Computed values

When amorphous W80Cu15P5 is calculated with DFT (r2SCAN) (remark: a learned potential made the glass), the vibrational specific heat (harmonic, T = 100 K) is 0.108 kJ/(kg K), the vibrational specific heat (harmonic, T = 150 K) is 0.131 kJ/(kg K), the vibrational specific heat (harmonic, T = 200 K) is 0.141 kJ/(kg K), the vibrational specific heat (harmonic, T = 250 K) is 0.147 kJ/(kg K), the vibrational specific heat (harmonic, T = 300 K) is 0.150 kJ/(kg K) and the vibrational specific heat (harmonic, T = 400 K) is 0.153 kJ/(kg K).

When Pm-3m TiRu(100) on Fd-3m Lu2Ti2O7(100) is calculated with r²SCAN+rVV10, the shortest interatomic distance across the interface is 1.92 angstrom and the interface dipole is -1.92 eV.

When Ba$_2$RhRuO$_6$ (space group C2/m) is calculated with DFT (r2SCAN), the number of electrons in occupied 5p states per Ba atom is 5.9, the centroid of the occupied Ba 5p PDOS (E$_F$ = 0) is -11.33 eV, the number of electrons in occupied 4d states per Rh atom is 7.2, the centroid of the occupied Rh 4d PDOS (E$_F$ = 0) is -3.07 eV, the number of electrons in occupied 4d states per Ru atom is 5.7 and the centroid of the occupied Ru 4d PDOS (E$_F$ = 0) is -4.64 eV.

When VO(AsO4) (space group P21/c) (at 600 K) is calculated with r²SCAN+rVV10, the third-order force as a percentage of the second-order force for classical thermal displacements is 21, the percentage contribution of four-phonon processes to the scattering of heat-carrying phonons is 17 and the off-diagonal contribution to lattice thermal conductivity in percent is 18.

When conduction-band electrons in La$_4$N$_2$S$_3$ (space group Pnnm) is calculated with HSE06 with spin–orbit coupling, the (PF/τ)_max (300 K) is 5.0 ×10¹⁰ W/(m K² s), the (PF/τ)_max (600 K) is 15 ×10¹⁰ W/(m K² s) and the (PF/τ)_max (900 K) is 23 ×10¹⁰ W/(m K² s).

We ran DFT (r2SCAN) on Lu$_3$Al$_5$O$_{12}$ (space group Ia$\bar{3}$d) and found that its enthalpy of formation is -3.56 eV per atom.

We ran DFT (r2SCAN) on Ca$_2$MgRhO$_6$ (space group P2$_1$/c) and found that its splitting between the top valence band and the next same-spin band is 0.04 eV.

When amorphous C45H45B10 at 2.194 g/cm³ is calculated with r²SCAN+rVV10 (remark: a learned potential made the glass; the glass is under strong stress), the minimum thermal conductivity κ$_{min}$ at 300 K from the Cahill model is 2.1 W m⁻¹ K⁻¹, the Cahill-Pohl minimum thermal conductivity at high temperature is 4.7 W m⁻¹ K⁻¹, the longitudinal sound velocity is 12.3 km s⁻¹ and the shear wave speed is 6.74 km s⁻¹.

When MgY$_3$N (space group Pm$\bar{3}$m) is calculated with PET-OMAD-S (machine-learned potential), the lowest q = 0 optical phonon frequency ν$_{opt}$ (minus sign if imaginary) is 123.5 cm^-1.

When Ta$_3$Ru$_4$Zn (space group P4/mmm) is calculated with DFT (r2SCAN), the number of electrons in occupied 5d states per Ta atom is 3.8, the centroid of the occupied Ta 5d PDOS (E$_F$ = 0) is -3.87 eV, the number of electrons in occupied 4d states per Ru atom is 7.4, the centroid of the occupied Ru 4d PDOS (E$_F$ = 0) is -3.56 eV, the number of electrons in occupied 3d states per Zn atom is 10 and the centroid of the occupied Zn 3d PDOS (E$_F$ = 0) is -7.63 eV.

When Al on Zr's site next to W on Hf's site in HfZrO4 (space group Pc) (an ordered alloy) is calculated with PBE0 (remark: some electrons of Al_Zr–W_Hf(-4) may be the host's own), the charge-state transition level (3-/4-) referenced to the VBM is 5.64 eV.

We ran r²SCAN+rVV10 on Cu$_2$CrS$_4$ (space group P$\bar{4}$2m) (T = 300 K) and found that its median v$_g$ (heat carriers, highest-κ direction) is 2.5 km s⁻¹ and its median τ of heat-carrying phonons along the κ$_{max}$ direction is 15 ps.

When Ca6CuZn5 (space group Cmmm) is calculated with DFT (r2SCAN), the imaginary part of the interband dielectric function at 3 eV is 7.0 and the imaginary part of the interband dielectric function at 5 eV is 4.1.

We ran DFT (r2SCAN) on Cd$_4$ZnS$_4$Se (space group R3m) and found that its lattice parameter a is 4.122 angstrom, its cell parameter along the c axis is 50.63 angstrom, its density ρ is 4.828 g/cm3 and its mean NN distance is 2.492 angstrom.

When TiZr$_3$S$_6$Se$_2$ (space group R$\bar{3}$m) is calculated with MACE-MPA-0+D3(BJ) (machine-learned potential), the bulk modulus is 47 GPa.

When LaAgTeSe (space group R$\bar{3}$m) is calculated with hybrid DFT (HSE06), the calculated bandgap energy is 2.19 eV.

We ran DFT (r2SCAN) on stillwellite-type CaBPO$_5$ and found that its absolute value of the nuclear quadrupole coupling constant of boron is 0.891 MHz, its highest B NQR frequency is 0.514 MHz, its P-site V$_{zz}$ is 5.13 ×10²¹ V/m² and its asymmetry parameter of the electric field gradient at P is 0.91.

When Ta$_3$Ru$_4$Ga (space group P4/mmm) is calculated with DFT (r2SCAN), the minimum Ru–Ga interatomic distance is 2.67 angstrom and the minimum Ta–Ru interatomic distance is 2.67 angstrom.

When LaMg(100) [Pm$\bar{3}$m] on top of LaS(100) [Fm$\bar{3}$m] is calculated with r²SCAN+rVV10, the work of separation is 1.13 J/m², the shortest interatomic distance across the interface is 2.90 angstrom and the contact potential is 0.508 eV.

When CaSeO4·2H2O (space group C2/c) is calculated with r²SCAN+rVV10, the stiffness coefficient c$_{11}$ is 99.7 GPa, the stiffness coefficient c$_{12}$ is 27.0 GPa, the stiffness coefficient c$_{13}$ is 19.1 GPa, the stiffness coefficient c$_{22}$ is 82.5 GPa, the stiffness coefficient c$_{23}$ is 48.6 GPa and the stiffness coefficient c$_{33}$ is 67.5 GPa.

When the Cu$_2$ZnIn$_2$S$_5$ (011) surface (space group C222$_1$) (slab: large) is calculated with the study of adsorption in HSE06+D4 (starting from r²SCAN+rVV10's structures), the E$_{ads}$ of CO (HSE06+D4) is -0.63 eV.

When CuTiTe$_2$ (space group P2$_1$/m) is calculated with DFT (r2SCAN), the ρλ product along the least favorable axis is 192 ×10⁻¹⁶ Ω m² and the current spin polarization is 49 %.

We ran DFT (r2SCAN) on Mn$_6$AlGe (space group P4/mmm) and found that its stiffness coefficient c$_{11}$ is 150 GPa, its stiffness coefficient c$_{12}$ is 66.5 GPa, its stiffness coefficient c$_{13}$ is 62.4 GPa, its stiffness coefficient c$_{33}$ is 183 GPa, its stiffness coefficient c$_{44}$ is 96.6 GPa and its stiffness coefficient c$_{66}$ is 95.3 GPa.

We ran rev-vdW-DF2 on As$_2$Se$_3$ (space group C2/m) (P = 1.5 GPa) and found that its reciprocal of the direction-averaged inverse hole effective mass is 0.204 m0.

When ZrP$_2$Se$_6$ (space group R3) is calculated with r²SCAN+rVV10, the enthalpy of formation is -0.59 eV per atom.

When Sc$_6$SiAs$_2$S$_3$ (space group C2/m) is calculated with DFT (r2SCAN), the lightness (L*) is 67, the a* value is 0.00, the b* value is 2 and the C* (CIELAB color) is 2.

We ran r²SCAN with spin–orbit coupling on holes in Mg3Ti2O7 (space group Cmc21) and found that its S (600 K, doping 1e+18 cm⁻³) is 733 μV/K, its S (600 K, doping 1e+19 cm⁻³) is 535 μV/K, its S (600 K, doping 1e+20 cm⁻³) is 339 μV/K and its S (600 K, doping 1e+21 cm⁻³) is 156 μV/K.

We ran hybrid DFT (HSE06) on Cu$_2$HfTe$_2$S (space group C2/m) and found that its calculated min. direct gap is 0.75 eV, its calculated E$_g$ (with SOC) is 0.31 eV and its calculated smallest direct gap including spin–orbit coupling (SOC) is 0.67 eV.

When Y$_4$AlGe$_3$ (space group Pmm2) is calculated with DFT (r2SCAN), the average Bader volume of Y is 17.5 Å³, the average Bader volume of Al is 25.2 Å³ and the average Bader volume of Ge is 30.4 Å³.

We ran rev-vdW-DF2 on LiYSeTe (space group R3m) and found that its enthalpy of formation is -1.54 eV per atom.

When the Ba$_3$In$_4$O$_9$ (01$\bar{1}$2) surface (space group R32) (a half-occupied layer of BaO termination above O) is calculated with DFT (r2SCAN), the outward relaxation of surface Ba atoms relative to the slab center is -0.22 angstrom and the outward relaxation of surface O atoms relative to the slab center is 0.06 angstrom.

We ran r²SCAN+U on Li$_2$Mn$_3$GeO$_6$ (space group P$\bar{3}$1m) and found that its net magnetization is 0.00 μ_B/atom.